Computed values

| Crystal | Symmetry | Case | Method | Remark | Result | measured |
|---|---|---|---|---|---|---|
| La2Ga2Se | R-3m | - | r2SCAN+rVV10 | - | La 5d contribution to N(EF) in states per eV per La atom 0.56; La 4f contribution to N(EF) in states per eV per La atom 0.075; Ga 4s contribution to N(EF) in states per eV per Ga atom 0.008; Ga 4p contribution to N(EF) in states per eV per Ga atom 0.15; Se 4p contribution to N(EF) in states per eV per Se atom 0.081 | - |
| FrSbBrF3 | P-1 | - | r2SCAN | - | francium electric field gradient (Vzz) -2.62 ×10²¹ V/m²; electric field gradient asymmetry η at the francium nucleus 0.36; antimony electric field gradient (Vzz) -31.8 ×10²¹ V/m²; electric field gradient asymmetry η at the antimony nucleus 0.17; Sb quadrupolar coupling magnitude 417 MHz; highest-frequency Sb NQR line 124 MHz | - |
| Sc8CoAl2 | Immm, #71 | - | r2SCAN | - | cobalt electric field gradient (Vzz) 5.58 ×10²¹ V/m²; electric field gradient asymmetry η at the cobalt nucleus 0.70; Co quadrupolar coupling magnitude 56.7 MHz; highest-frequency Co NQR line 11.5 MHz; aluminum electric field gradient (Vzz) -0.80 ×10²¹ V/m²; electric field gradient asymmetry η at the aluminum nucleus 0.38 | - |
| Zr3NbMn8 | Cm, #8 | - | r2SCAN | - | Fermi-level density of states 0.74 per eV per atom | - |
| BeAl2S4 | I-42m, #121 | - | strained cells' stresses (r2SCAN) | - | AMSET input longitudinal modulus 114 GPa | - |
| Cu3VSe4 | P-43m | - | r2SCAN+rVV10 | - | net magnetic moment μ 0.00 Bohr magnetons per atom | - |
| cubic BaF2 | Fm-3m | - | r2SCAN | - | heat of formation -4.18 eV atom⁻¹ | formation enthalpy = -1209 kJ/mol, or -4.177 eV/atom (298 K) |
| Al2GeSe | I-42d, #122 | under 4 GPa | HSE06 | - | calculated E_gap 1.72 eV | - |
| KNa3H4 | I4/mmm, #139 | - | r2SCAN | - | m*_DOS (electrons) 0.87 m0; effective density of states for electrons at T = 300 K 2e+19 cm^-3; CB1–CB2 separation 0.83 eV; effective mass of a hole (m*h) 2.6 m0; density-of-states mass md* for holes 8.1 m0; Nv at 300 K 5.8e+20 cm^-3 | - |
| NbSe5 | Cmcm, #63 | - | r2SCAN+rVV10 | - | C_abs/V of a small sphere in water (400–700 nm) 17 μm²/μm³; C_abs/V of a small sphere in water (700–1350 nm) 5.5 μm²/μm³ | - |
| BaPdAgSb2 | I-4m2, #119 | - | r2SCAN+rVV10 | - | imaginary part of the interband dielectric function at 0.5 eV 21; imaginary part of the interband dielectric function at 0.75 eV 11; imaginary part of the interband dielectric function at 1 eV 11; imaginary part of the interband dielectric function at 1.25 eV 21; imaginary part of the interband dielectric function at 1.5 eV 17; imaginary part of the interband dielectric function at 2 eV 11 | - |
| BaCa3Ir | Pm-3m, #221 | - | r2SCAN | - | rigidity modulus 16.3 GPa; E-modulus 41.5 GPa; Poisson ratio (ν) 0.27; ρ 4.06 g/cm^3; bulk modulus B 30.6 GPa; elastic anisotropy (universal index) 0.55 | - |
| Mg2RuSi2 | C2/m, #12 | - | r2SCAN | - | heat of formation -0.37 eV atom⁻¹ | - |
| YCuGe | P63/mmc, #194 | - | r2SCAN | - | L* 76; color coordinate a* 6; CIELAB yellow-blue coordinate b* 16; CIELAB chroma 17 | - |
| Na(ClO2)F2 | Cmcm | - | HSE06 | - | calculated Eg^dir 4.98 eV; calculated band gap including spin-orbit coupling 4.98 eV | - |
| TiRh5Zn4 | P4/mmm, #123 | - | r2SCAN | - | rigidity modulus 83.5 GPa; E-modulus 220 GPa; Poisson ratio (ν) 0.32; ρ 10.1 g/cm^3; bulk modulus B 199 GPa; elastic anisotropy (universal index) 0.35 | - |
| MgPd6Cu2 | P42/mnm | - | r2SCAN | - | Cu quadrupolar coupling magnitude 4.06 MHz; highest-frequency Cu NQR line 2.04 MHz | - |
| Ba2SrO3(001) | Immm, #71 | outermost layer a half-occupied layer of SrO, subsurface O | r2SCAN | - | surface relaxation Δz of the outer Sr atoms (relative to the slab center, outward positive) -0.28 Å; surface relaxation Δz of the outer O atoms (relative to the slab center, outward positive) -0.32 Å | - |
| V2C | Pnma | - | r2SCAN | - | bulk modulus 245 GPa | - |
| Hf2Ta2Rh(001) | I4/mmm, #139 | - | r2SCAN | - | E_surf 2.02 J/m² | - |
| amorphous SrTiO3 | - | S on O's site, mean over sites | r2SCAN | the same calculation in HSE06 failed its lab check; a learned potential made the glass | (+/2+) CTL above the VBM 1.60 eV; (0/+) CTL above the VBM 0.85 eV; (−/0) CTL above the VBM 3.34 eV; (0/2+) CTL above the VBM 1.22 eV | - |
| P4SeS | P-1, #2 | - | rVV10 | - | arithmetic mean of the Voigt and Reuss shear moduli 23.28 GPa; VRH Young's modulus 54.90 GPa; maximum phonon frequency at Γ (simulation cell) 449.5 1/cm; mixing energy relative to P2Se and P2S in the P21/m structure -1.866 meV/atom; Voigt-Reuss-Hill Poisson ratio ν_VRH 0.179 | - |
| RbPbAs | P3m1, #156 | - | r2SCAN+rVV10 | - | volume per atom 34.7 A^3/atom | - |
| AgRhF6 | P21/c, #14 | - | r2SCAN | - | cohesive energy Ec 3.28 eV atom⁻¹; ρ 4.84 g/cm^3 | - |